Formula; Space group; System; Functional; Remark; Result
GaAg3; No. 221; -; rVV10; -; density of states within about 0.2 eV of the Fermi level 0.339 states/eV per atom
C13H11NO3S; P-1; -; r2SCAN+rVV10; -; "energy above hull 227 meV/atom; cohesive energy 5.10 eV/atom; density 1.56 g/cm³"
single-layer HfS2 on a Re(0001) electrode; -; -; r2SCAN+rVV10 with HSE06 band edges; this method failed a lab check: a barrier's change between two contacts, against spectra; "electron barrier 0.286 eV; hole barrier 1.767 eV"
W2RhPt2; No. 12; -; r2SCAN meta-GGA; -; "reflectance (450 nm) 61 %; reflectance (550 nm) 61 %; reflectance (633 nm) 62 %; reflectance (650 nm) 63 %"
In5C10F8; No. 2; NSP calculation; r2SCAN+rVV10; -; energy of formation -1.3 eV/atom
Ga2TeSe; No. 187; ε_[11-20] = -1.2%, uniaxial; HSE06+D3; -; volume 28 Å³/atom
CaAl2TaS6; No. 1; -; r2SCAN meta-GGA; -; "density 3.42 g/cm³; energy above competing phases 56 meV/atom; cohesive energy 4.95 eV/atom; states at Fermi level 0.23 per eV per atom"
δ-ZnAu2(CN)4; -; -; r2SCAN meta-GGA; -; mean longitudinal polar phonon 30 meV
Fe2IrPt; I4/mmm; -; r2SCAN+SOC; -; "magnetic anisotropy constant -13.5 MJ/m³; magnetic anisotropy energy -2.3 meV per magnetic atom"
CuInGeSe4; I-4; N on Se's site, in the growth that favours it most; r2SCAN+rVV10 with HSE06 band edges; -; formation energy with Fermi level in mid gap 2.90 eV
hexagonal Ba4Ta2O9(0001)/hexagonal CaIn2P2(0001) interface; -; -; r2SCAN+rVV10; -; "work of separation 0.620 J/m²; shortest distance across 2.13 Å; interface dipole -2.89 eV"
C5H8BrIN2OTe; No. 2; -; SevenNet-l3i5+D3(BJ) (machine-learned potential); -; lowest optical phonon at the zone centre (negative if imaginary) 35.27 cm⁻¹